When cubic K2TeBr6 is calculated with MACE-MPA-0+D3(BJ) (machine-learned potential), the volume of the unit cell is 1229 Å³, the number of atoms in the cell is 36 and the volume per atom is 34.14 Å³. We ran rSCAN on AlBN2 (R3m) and found that its volume of the unit cell (hexagonal axes, Z = 3) is 98.16 Å³. We ran GGA-PBE on Pb2HfTiO6 (I4/m) and found that its volume of the unit cell (20 atoms) is 267.0 Å³. We ran PBEsol+D3 on orthorhombic N (C222_1) and found that its volume of the unit cell (8 atoms) is 144.2 Å³.